DFT results

LiPS$_2$ [Cc] | r²SCAN | unit cell volume (16 atoms) 306.1 Å³ | volume per atom 19.13 Å³